With r2SCAN, we obtain for Pb substituting for Sb in a sheet of CoSb2O3Br2 (25% Pb) (remark: not the ground state; doubtful) a work function of 5.82 eV. With r2SCAN+rVV10, we obtain for Fm-3m TaC(100) on P-4m2 HgCdTe2(001) [zincblende (100)] (remark: this method failed a lab check: work of separation) a work of separation of 0.78 J/m². With r2SCAN, we obtain for Ga4 La2 Y3 (No. 14) a states at the Fermi level per eV per atom of its element (La 5d) of 0.68, a states at the Fermi level per eV per atom of its element (La 4f) of 0.078, a states at the Fermi level per eV per atom of its element (Y 4d) of 0.61, a states at the Fermi level per eV per atom of its element (Ga 4s) of 0.014 and a states at the Fermi level per eV per atom of its element (Ga 4p) of 0.61. Calculations on Ca2In2S5 (P-3m1) with r2SCAN+D3(BJ) yield a lowest optical phonon at the zone centre (negative if imaginary) of 30.61 cm⁻¹. With r2SCAN+rVV10, we obtain for Ag1 Br6 Rb1 (No. 2) a hole mass (along [110]) of 0.58 m_e and a hole mass (at 19° from a) of 1.3 m_e. With AM05, we obtain for Cs3 O8 Rb1 (No. 5) a density of states within about 0.4 eV of the Fermi level of 1.298 states/eV per atom. Calculations on V2O3F (C2) with r2SCAN+U yield a mean Bader charge (V) of 2.12 e, a mean Bader charge (O) of -1.16 e and a mean Bader charge (F) of -0.77 e. With AM05, we obtain for Al3 Pt2 Ru2 Ti1 (No. 99) a density of states within about 0.4 eV of the Fermi level of 0.361 states/eV per atom. Calculations on La2 O5 Sn1 (No. 62) with r2SCAN yield a formation energy of -3.04 eV/atom. With HSE06, we obtain for the (001) surface plane of Mg1 O8 Zn7 (No. 8) (outermost layer Zn₂O₂, subsurface MgZnO₂, from the bulk band edges) a surface electron affinity of 4.30 eV. With r2SCAN+rVV10 with HSE06 band edges, we obtain for a Mg_Dy center in Cl6 Dy1 Na3 (No. 14) (in the growth regime where the defect forms most readily) a formation energy with Fermi level at valence band top (charge +1) of 1.08 eV, a formation energy with Fermi level at valence band top (charge 0) of 1.24 eV and a formation energy with Fermi level at valence band top (charge -1) of 3.20 eV. With r2SCAN, we obtain for Al2 Mg1 S1 Se1 Te2 (No. 1) a static dielectric constant of 8.0.